At the HSE06 with spin-orbit coupling level, KNaSrHgSbAs in Pmc21 shows a linear spin-splitting coefficient at the conduction band minimum (HSE06) of 1.09 eV Å, an overall single-axis fraction of the CBM spin texture (HSE06) of 77 %, an offset of the smallest direct gap above the band gap from the HSE06 hybrid functional with spin-orbit interaction of 0.00 eV, an overall single-axis fraction of the VBM spin texture (HSE06) of 93 % and a valley splitting at the valence band maximum (HSE06) of 0.000 meV.
At the r²SCAN+rVV10 with HSE06 band edges level, Sn(100) on LaScO3(100) (orthorhombic perovskite structure) shows an E_c − E_F at the interface of 2.13 eV.
According to r²SCAN shifted to the HSE06 gap, K2NpSnO6 in Fm-3m has a direct absorption edge (α = 10 μm⁻¹) of 4.15 eV, a 589 nm absorption coefficient due to k-conserving transitions of 0.00 per μm and a η_max of an ideal 0.5 μm thick solar cell (direct transitions only) of 0.0 %.
At the DFT (r2SCAN) level, GdAu2Si2 in I4/mmm shows a theoretical energy gap including spin-orbit interaction of 0.00 eV.
According to DFT (r2SCAN), Ca2Ag5Zn2 in P4/mmm has a DOS(E_F) of 0.36 per eV per atom.
According to r²SCAN+rVV10, AgAuTe2 in Immm has a DOS(E_F) of 0.28 per eV per atom.
At the DFT (r2SCAN) level, Sr2CoGa3 in P63/mmc shows a 3d orbital population per Co atom (occupied states) of 7.7, a normalized first moment of the occupied Co 3d projected density of states about E_F of -2.21 eV, a 4s orbital population per Ga atom (occupied states) of 1.3, a normalized first moment of the occupied Ga 4s projected density of states about E_F of -5.99 eV, a 4p orbital population per Ga atom (occupied states) of 2.6 and a normalized first moment of the occupied Ga 4p projected density of states about E_F of -2.29 eV.
According to DFT (r2SCAN), a thallium nickelate(121) slab in Pnma (outermost layer O, subsurface 3 O) has a work function φ of 6.04 eV.
According to hybrid DFT (HSE06), Cd3Zn3Se5Te in P3m1 has a theoretical maximum gap around the Fermi energy of 1.386 eV and a theoretical energy gap between occupied and unoccupied states of 1.386 eV.
According to MS0, Ca6Te2Se3 in C2/m has a theoretical smallest direct gap of 0.998 eV.
According to r²SCAN+U, YVO3 in P63cm has a phonon contribution to the Helmholtz free energy (T = 50 K) of 63 meV/atom, a phonon contribution to the Helmholtz free energy (T = 100 K) of 62 meV/atom, a phonon contribution to the Helmholtz free energy (T = 200 K) of 54 meV/atom, a phonon contribution to the Helmholtz free energy (T = 298 K) of 39 meV/atom, a phonon contribution to the Helmholtz free energy (T = 600 K) of -45 meV/atom and a phonon contribution to the Helmholtz free energy (T = 1000 K) of -212 meV/atom.
According to r²SCAN+rVV10, niobium trisulphide in P21/c has a C44 of 8.9 GPa, a C55 of 23.1 GPa, a C66 of 34.6 GPa, a C15 of -0.4 GPa, a C25 of 0.6 GPa and a C35 of 1.1 GPa.
According to DFT (r2SCAN), VSnSb in Fddd has a ρ × λ (worst axis) of 55.7 ×10⁻¹⁶ Ω m².
At the r²SCAN, from the Fermi surface level, Sc4ON3 in Cmmm shows a mean plasma frequency of 4.81 eV.
According to hybrid DFT (HSE06), SrMoF6 in C2/m has a net spin moment of 0.25 Bohr magnetons per atom.
According to r²SCAN+rVV10, Ba2Sr2Sb3 in C2/m has an energy separation between the two highest valence bands of 0.00 eV.
According to r²SCAN+rVV10 with HSE06 band edges, I4/mmm BaO2(001) on Pm-3m PbTiO3(100) has a valence band offset (BaO2 relative to PbTiO3) of 0.14 eV and a conduction band offset (BaO2 relative to PbTiO3) of 1.29 eV.
At the r²SCAN+rVV10 level, Ba2UAs3 in C2/m shows an E_above_hull of 11 meV/atom, an atomisation energy per atom of 4.53 eV/atom, a mass density of 6.45 g/cm^3 and an energy of formation including the spin-orbit interaction of -1.270 eV/atom.
At the DFT (r2SCAN) level, CaIn2PbBr6 in R3 (uniaxial [0001] strain of -1.5%) shows a lowest zone-center optical phonon frequency (negative if imaginary) of 31.10 cm^-1, an average ε_∞ of 4.012, a directionally averaged long-wavelength refractive index of 2.003 and a n_e − n_o of -0.050.
According to DFT (r2SCAN), La4Y3In4 in Immm has a DOS(E_F) of 0.78 per eV per atom.
At the r²SCAN+rVV10 level, amorphous As30Se61Te9 (remark: a learned potential made the glass) shows a ρ of 4.576 g/cm^3, a Young modulus of 14.626 GPa, an average coordination number Z of 2.310, an average bond distance of 2.451 angstrom and a formation energy per atom (E_form) of -0.003 eV/atom.
According to r²SCAN+rVV10, Rb3Ce2ThS6 in C2/m has a theoretical energy gap including spin-orbit interaction of 0.00 eV.
At the r²SCAN+rVV10 level, Na3La3UTe8 in R-3m shows an absolute value of the spin moment μ_S at the U site (SOC included) of 1.99 μ_B and a total spin magnetic moment with spin-orbit coupling of 1.91 μB per formula unit.
According to r²SCAN+SOC, conduction-band electrons in CuMg2InSe4 in Cm (remark: The undoped crystal's own electrons and holes change the coefficient by 10 μV/K or more up to 10¹⁸ per cm³ at 600 K and up to 10¹⁹ at 900 K, and the second set's often at heavier doping and lower temperature too. Those values hang on the gap, and on giving electrons and holes the same relaxation time. r2SCAN usually makes a gap too narrow. HSE06 gives these bands a gap of 1.02 eV) has a peak thermoelectric power factor per relaxation time at 300 K of 1.3 ×10¹⁰ W/(m K² s), a peak thermoelectric power factor per relaxation time at 600 K of 3.9 ×10¹⁰ W/(m K² s) and a peak thermoelectric power factor per relaxation time at 900 K of 7.7 ×10¹⁰ W/(m K² s).
According to hybrid DFT (HSE06), IrNi2Ag in R-3m has an E_f of 0.26 eV/atom.
According to DFT (r2SCAN), Sc2PtGa3 in Fmmm has a DOS(E_F) of 0.45 per eV per atom.
According to HSE06+SOC, the junction between InAs0.8125P0.0625Sb0.125 and GaSb on GaSb(001) has a conduction band offset (GaSb relative to InAs0.8125P0.0625Sb0.125) of 0.844 eV, a valence band offset (InAs0.8125P0.0625Sb0.125 relative to GaSb) of -0.431 eV, a theoretical band gap of InAs0.8125P0.0625Sb0.125 of 0.176 eV and a theoretical band gap of GaSb of 0.589 eV.
According to r²SCAN+rVV10, C14H28Eu2N4O24 in P-1 has an incompressibility of 25 GPa.
According to DFT (r2SCAN), Y2Ni3PdP4 in P-4m2 has an EFG V_zz (Y) of -0.77 ×10²¹ V/m² and a (V_xx − V_yy)/V_zz at the Y site of 0.07.
At the DFT (r2SCAN) level, K5V3Cl12 in P-62m shows an average spin moment m_s per V site including the moments it induces of 2.66 μ_B.
At the DFT (r2SCAN) level, Hf8Bi in I4/mmm shows a density of states at the Fermi energy including spin-orbit interaction of 0.81 per eV per atom.
According to r²SCAN+rVV10, AgBiO2 in P21/m has a hole effective mass at 17 degrees from the crystallographic c direction of 2.3 mₑ, an effective mass of holes at 17° to the bc-plane normal of 4.4 mₑ and a m*_h,b of 5.2 mₑ.